DFT results

Formula	Space group	Case	Theory	Result
Ca4RuO6	R-3c	-	r2SCAN meta-GGA	avg. on-site spring constant k of Ca 133 N/m; avg. on-site spring constant k of Ru 545 N/m; avg. on-site spring constant k of O 160 N/m
Ti3WRu3Co	P4mm	-	DFT-LDA	electronic density of states near the Fermi level (within about 0.2 eV) 0.734 states/eV per atom; spin polarisation in the vicinity of the Fermi level -7.67 %; max. atomic spin moment m$_{s}$ 0.317 μ_B
Ti2Fe4Al3	P-3m1	-	r2SCAN meta-GGA	net magnetization 0.10 T; spin polarisation at the Fermi level 97 %
Y4BBr6	Pbam	-	HSE06 hybrid DFT	calculated energy band gap 0.00 eV
Pt2AuBi4	Fd-3m	-	r2SCAN+rVV10	EFG tensor eigenvalue V$_{zz}$ for Bi -5.91 ×10²¹ V/m²; (V$_{xx}$ − V$_{yy}$)/V$_{zz}$ at the Bi site 0.00; magnitude of the Bi quadrupole coupling constant 60.3 MHz; highest nuclear quadrupole resonance frequency of bismuth 10.1 MHz
SnHgAg$_{2}$Te$_{3}$S	Cm	substitutional Sb impurity at the Sn site, under the most favorable growth conditions for the defect	r2SCAN+rVV10 with HSE06 band edges	formation energy with the Fermi level at midgap 0.66 eV
Na3Fe2PdO6	C2/m	-	r2SCAN+U	formation energy -1.56 eV atom⁻¹
β-Al0.75Ga1.25O3/β-Al1.25In0.25Ga0.5O3 on β-Ga2O3(001)	-	-	a dielectric-dependent hybrid + spin-orbit coupling	CBO (β-Al$_{1.25}$In$_{0.25}$Ga$_{0.5}$O$_{3}$ relative to β-Al$_{0.75}$Ga$_{1.25}$O$_{3}$) 0.0152 eV; calculated energy gap of β-Al$_{0.75}$Ga$_{1.25}$O$_{3}$ 5.71 eV; calculated energy gap of β-Al$_{1.25}$In$_{0.25}$Ga$_{0.5}$O$_{3}$ 5.92 eV
niobium germanide Nb$_{8}$Ge	Fmmm	-	r2SCAN meta-GGA	modulus of rigidity (G) 45.7 GPa; tensile modulus 126 GPa; Poisson's ratio 0.38; density 8.51 g/cc; bulk modulus under hydrostatic loading 176 GPa; universal anisotropic index 0.29
calcium gallium antimonide Ca$_{4}$GaSb	Pnma	-	r2SCAN meta-GGA	calculated minimum direct band gap with spin-orbit coupling 0.15 eV
C$_{6}$H$_{2}$KN$_{3}$O$_{7}$	P2$_{1}$/m	positive charge carriers (holes)	r2SCAN + spin-orbit coupling	thermoelectric power at 900 K and a carrier density of 1e+18 cm⁻³ 760 μV K⁻¹; thermoelectric power at 900 K and a carrier density of 1e+19 cm⁻³ 562 μV K⁻¹; thermoelectric power at 900 K and a carrier density of 1e+20 cm⁻³ 363 μV K⁻¹; thermoelectric power at 900 K and a carrier density of 1e+21 cm⁻³ 166 μV K⁻¹
Ge2SiS4	P21/c	-	r2SCAN+rVV10 shifted to the HSE06 gap	direct absorption onset at α = 1 μm⁻¹ 3.23 eV; calculated absorption threshold measured from the band-gap energy 0.18 eV; direct absorption onset at α = 10 μm⁻¹ 3.51 eV; direct optical absorption coefficient α at λ = 589 nm 0.00 per μm; theoretical maximum power conversion efficiency of a 0.5 μm thick solar cell from direct absorption 2.6 %
rubidium plutonium zirconium oxide Rb$_{2}$Pu$_{3}$ZrO$_{12}$	R$\bar{3}$	-	r2SCAN+U	energy above the convex hull 117 meV atom⁻¹; density 5.99 g/cc
hexagonal Ti (10$\bar{1}$0)/B1 MgO (100) interface	-	-	r2SCAN+rVV10	shortest film–substrate distance 2.09 Å; interface dipole potential 2.05 eV
lithium platinum antimonide Li$_{2}$PtSb	F$\bar{4}$3m	(100) facet, terminated by LiPt over LiSb and, on the other side, terminated by LiSb over LiPt	r2SCAN meta-GGA	mean E$_{surf}$ 0.91 J/m²; mean tensile surface stress τ (in-plane average) 0.7 N/m
platinum gold boride Pt$_{6}$AuB$_{3}$	P1	-	r2SCAN meta-GGA	worst-axis ρ$_{0λ}$ 20.5 ×10⁻¹⁶ Ω m²